PBEsol+DMFT gives MnNiSe2 in #164 a largest persistent d-electron local moment in the paramagnet of 4.226 μB and a maximum instantaneous local moment of a d shell of 4.301 μB.
PBEsol+DMFT predicts that TiNi3Ge2 in #194 has a largest persistent d-electron local moment in the paramagnet of 0.164 μB, a maximum instantaneous local moment of a d shell of 1.638 μB and an effective mass enhancement of 1.273.
PBEsol+DMFT predicts that Mn2RhB2 in #65 has a largest persistent d-electron local moment in the paramagnet of 2.373 μB and a maximum instantaneous local moment of a d shell of 2.886 μB.
PBEsol+DMFT gives CoNi2Li in #123 (constrained to the CoNi2Zn lattice) a largest persistent d-electron local moment in the paramagnet of 1.008 μB, a maximum instantaneous local moment of a d shell of 1.646 μB and an effective mass enhancement of 2.412.
PBEsol+DMFT gives Sc4RuCu in P4/mmm a largest persistent d-electron local moment in the paramagnet of 0.000 μB, a maximum instantaneous local moment of a d shell of 1.435 μB and an effective mass enhancement of 1.005.
PBEsol+DMFT gives NiRhPdGa in #216 (under biaxial strain of +1% in the (001) plane) a largest persistent d-electron local moment in the paramagnet of 0.725 μB and a maximum instantaneous local moment of a d shell of 1.166 μB.
PBEsol+DMFT gives Ba2LaRuO6 in #148 a largest persistent d-electron local moment in the paramagnet of 2.387 μB and a maximum instantaneous local moment of a d shell of 2.698 μB.
PBEsol+DMFT gives Fe2NiAl3 in #123 a largest persistent d-electron local moment in the paramagnet of 0.476 μB, a maximum instantaneous local moment of a d shell of 1.680 μB and an effective mass enhancement of 1.587.
PBEsol+DMFT gives CaTi2O4 in #63 a largest persistent d-electron local moment in the paramagnet of 0.217 μB and a maximum instantaneous local moment of a d shell of 1.335 μB.
PBEsol+DMFT gives a (100) film of Lu2Ni2In (about 7 Å thick) a largest persistent d-electron local moment in the paramagnet of 0.045 μB, a maximum instantaneous local moment of a d shell of 1.002 μB and an effective mass enhancement of 1.095.
PBEsol+DMFT predicts that Co2FeAl in Fm-3m has a largest persistent d-electron local moment in the paramagnet of 2.568 μB and a maximum instantaneous local moment of a d shell of 2.778 μB.
PBEsol+DMFT gives TaCo in #221 (under biaxial strain of -2% in the (001) plane) (remark: not the ground state) a largest persistent d-electron local moment in the paramagnet of 0.648 μB, a maximum instantaneous local moment of a d shell of 1.538 μB and an effective mass enhancement of 1.813.
PBEsol+DMFT predicts that Ba2CoAgN in #123 has a largest persistent d-electron local moment in the paramagnet of 1.064 μB, a maximum instantaneous local moment of a d shell of 1.796 μB and an effective mass enhancement of 2.712.
PBEsol+DMFT gives Lu2Mn3Fe in #166 a largest persistent d-electron local moment in the paramagnet of 1.060 μB, a maximum instantaneous local moment of a d shell of 2.321 μB and an effective mass enhancement of 2.137.
PBEsol+DMFT predicts that VO in #186 has a largest persistent d-electron local moment in the paramagnet of 0.605 μB, a maximum instantaneous local moment of a d shell of 1.868 μB and an effective mass enhancement of 1.676.
PBEsol+DMFT gives MgMnC2O6 in #148 (under biaxial strain of -0.5% in the (10-10) plane) a largest persistent d-electron local moment in the paramagnet of 4.871 μB and a maximum instantaneous local moment of a d shell of 4.884 μB.